Computed values

Calculations on Ba2ZnAsBi (Ima2, #46) with DFT-PBEsol yield a volume of the unit cell (20 atoms) of 661.8 Å³.
With DFT-r2SCAN, we obtain for Ca3MgS4 (Cmmm) a volume of the unit cell (16 atoms) of 346.9 Å³.
Calculations on HgSe (Pnma, #62) with rev-vdW-DF2 yield a volume of the unit cell (8 atoms) of 219.9 Å³.
With MACE-MPA-0 (machine-learned potential), we obtain for Ba2TiPbO6 (P4/mmm, #123) a volume of the unit cell (Z = 1) of 147.5 Å³.
Calculations on RuCu4Ag4 (I4/mmm, #139) with DFT-HSE06 yield a volume of the unit cell of 270.2 Å³ and a number of formula units Z of 2.
Calculations on antiperovskite Ca3GeN with DFT-PBEsol yield a volume of the unit cell (Z = 1) of 107.4 Å³ and a volume per atom of 21.49 Å³.
With DFT (LDA), we obtain for Ru2AsS (Pmm2, #25) a volume of the unit cell (Z = 1) of 58.48 Å³.
Calculations on LaYGaSi (F-43m) with PET-OMAD-S (machine-learned potential) yield a volume of the unit cell of 369.0 Å³ and a number of atoms in the cell of 16.
Calculations on PbZrO3 (P4mm, #99) with DFT (LDA) yield a volume of the unit cell of 69.47 Å³ and a number of formula units Z of 1.
With DFT-r2SCAN, we obtain for GaTaO4 (Pbcn, #60) a volume of the unit cell (Z = 4) of 253.2 Å³.
Calculations on Ti4CN (C2/m, #12) with MACE-MPA-0 (machine-learned potential) yield a volume of the unit cell of 313.8 Å³ and a number of atoms in the cell of 24.
With rVV10, we obtain for zero-dimensional perovskite Cs4PbBr6 (R-3c, #167) a volume of the unit cell (hexagonal axes) of 2775 Å³ and a number of formula units Z of 6.
With DFT-r2SCAN, we obtain for Na4LiNp3N8 (R-3m, #166) a volume of the unit cell (hexagonal axes, Z = 3) of 665.3 Å³ and a volume per atom of 13.86 Å³.
Calculations on Ta8Sb (I4/mmm, #139) with r2SCAN+SOC yield a volume of the unit cell of 331.1 Å³ and a number of formula units Z of 2.
Calculations on M-fergusonite LuNbO4 with r2SCAN+rVV10 yield a volume of the unit cell of 281.5 Å³ and a number of atoms in the cell of 24.
With DFT-PBE, we obtain for Al3N2As (Imm2) a volume of the unit cell (Z = 2) of 164.8 Å³ and a volume per atom of 13.73 Å³.
With DFT-PBEsol, we obtain for TiCo2Pt (Cmmm, #65) a volume of the unit cell of 99.13 Å³ and a number of atoms in the cell of 8.
Calculations on W2NiSi (P4/mmm) with DFT-HSE06 yield a volume of the unit cell of 54.59 Å³ and a number of formula units Z of 1.
With vdW-DF2, we obtain for Cu2TeBr6 (R-3) a volume of the unit cell (hexagonal axes, Z = 3) of 858.1 Å³ and a volume per atom of 31.78 Å³.
Calculations on C15 ThRu2 with DFT-r2SCAN yield a volume of the unit cell of 444.9 Å³ and a number of formula units Z of 8.
Calculations on NiRuCuSi (F-43m, #216) with DFT-r2SCAN yield a volume of the unit cell (16 atoms) of 186.4 Å³.
With r2SCAN+rVV10, we obtain for PtSbSe (P213, #198) a volume of the unit cell of 257.4 Å³ and a number of atoms in the cell of 12.
Calculations on SnSiO4 (P21/c, #14) with DFT-PBEsol yield a volume of the unit cell of 118.0 Å³ and a number of formula units Z of 2.
Calculations on Li2MnTeSe (I212121, #24) with DFT-r2SCAN yield a volume of the unit cell (20 atoms) of 483.2 Å³.
Calculations on Y4Au3Zn (P4/mmm, #123) with vdW-DF3-opt1 yield a volume of the unit cell of 178.1 Å³, a number of atoms in the cell of 8 and a volume per atom of 22.27 Å³.
With r2SCAN+rVV10, we obtain for Hg3WO6 (P-1, #2) a volume of the unit cell of 296.6 Å³ and a number of atoms in the cell of 20.
With AM05, we obtain for InGa5P6 (P31m, #157) a volume of the unit cell (Z = 1) of 251.1 Å³ and a volume per atom of 20.93 Å³.
Calculations on GaSb4As5 (Cm) with DFT-PBEsol yield a volume of the unit cell (Z = 2) of 586.8 Å³.
With PET-OMAD-S+D3(BJ) (machine-learned potential), we obtain for MgCdCl4 (C2/m) a volume of the unit cell of 266.3 Å³, a number of formula units Z of 2 and a volume per atom of 22.19 Å³.
Calculations on ordered RuGe0.25Si0.75 (P21, #4) with DFT-PBE yield a volume of the unit cell (16 atoms) of 217.9 Å³.
Calculations on NaCl-type ScS with DFT-PBEsol yield a volume of the unit cell of 136.8 Å³ and a number of formula units Z of 4.
With PET-OMat-S (machine-learned potential), we obtain for Mg5CdPt4Au2 (I4/mmm) a volume of the unit cell (24 atoms) of 404.1 Å³ and a volume per atom of 16.84 Å³.